Simulation summary

GGA-PBEsol gives Cl1 F3 K2 Pd1 (Amm2) (remark: doubtful) a hole eff. mass (directional harmonic avg.) of 1.705 mₑ.
vdW-DF-cx gives lanthanum yttrium scandium oxide (LaYSc2O6) (P4/mmm) a hole eff. mass (directional harmonic avg.) of 0.716 mₑ.
r2SCAN+rVV10 gives Ni2CuAgC8N8 (Amm2) (remark: doubtful) a hole eff. mass (directional harmonic avg.) of 3.107 mₑ.
GGA-PBEsol predicts that half-Heusler TiNiGe (F-43m) has a hole eff. mass (directional harmonic avg.) of 0.877 mₑ, a Hill shear modulus of 90.40 GPa, a Hill-averaged Young's modulus of 228.2 GPa, an elastic stiffness c11 of 263.9 GPa and an elastic stiffness c12 of 108.2 GPa.
rVV10 gives C10H14N4O3 (P-1) (P = 2 GPa) (remark: doubtful) a hole eff. mass (directional harmonic avg.) of 6.586 mₑ.
r²SCAN predicts that C3 Ca3 Se1 (P-6m2) has a hole eff. mass (directional harmonic avg.) of 0.678 mₑ.
TASK predicts that magnesium cadmium oxide (Mg6CdO7) (R-3m) has a hole eff. mass (directional harmonic avg.) of 1.267 mₑ.
SCAN gives ZrGeO4 (P-4m2) (remark: doubtful) a hole eff. mass (directional harmonic avg.) of 1.578 mₑ.
r²SCAN predicts that As3 In5 S3 (Pmm2) has a hole eff. mass (directional harmonic avg.) of 0.195 mₑ.
r²SCAN predicts that Cl6 K1 Mg1 Sb1 (P312) (remark: doubtful) has a hole eff. mass (directional harmonic avg.) of 8.037 mₑ.
r²SCAN gives Pb3 S1 Se1 Te2 Zn1 (Pm) (remark: doubtful) a hole eff. mass (directional harmonic avg.) of 0.294 mₑ.
rev-vdW-DF2 gives Se5 Te1 W3 (Cm) a hole eff. mass (directional harmonic avg.) of 0.990 mₑ.